SrP3 [C2/m] | DFT-r2SCAN | volume of the conventional unit cell 356.1 Å³ | number of atoms in the cell 16
rutile MnF2 | DFT-HSE06 | cell volume V 79.50 Å³ | number of atoms in the cell 6
InGa2AsBi2 [I-4m2] | DFT-r2SCAN | unit cell volume 368.6 Å³ | number of atoms in the cell 12 | volume per atom 30.72 Å³
Zr6Al2BC [R-3m] | DFT-r2SCAN | cell volume (hexagonal axes, Z = 6) 1141 Å³ | volume per atom 19.02 Å³
CsTe [Pbam] | SCAN+rVV10 | unit-cell volume (8 atoms) 353.8 Å³
ZnSnS2 [P3m1] | DFT-HSE06 | unit cell volume 93.36 Å³ | number of atoms in the cell 4 | volume per atom 23.34 Å³
HfK2Br6 [Fm-3m] | r2SCAN+rVV10 | unit cell volume 1149 Å³ | number of atoms in the cell 36
La2O3 [P6/mmm] | PET-OMat-S+D3(BJ) (machine-learned potential) | conventional cell volume 113.6 Å³ | number of atoms in the cell 5
Cs3As7 [P2_1/m] | DFT-PBEsol | conventional cell volume (Z = 2) 755.8 Å³ | volume per atom 37.79 Å³
HgCd4SeTe4 [P1] | DFT (LDA) | volume of the unit cell 314.2 Å³ | number of formula units Z 1 | volume per atom 31.42 Å³
FeRu6Sn14 [Im-3m] | DFT-r2SCAN | cell volume (Z = 2) 841.3 Å³ | volume per atom 20.03 Å³
SrNi2As2O8 [R-3] | r2SCAN+U | cell volume (hexagonal axes) 471.1 Å³ | number of formula units Z 3 | volume per atom 12.08 Å³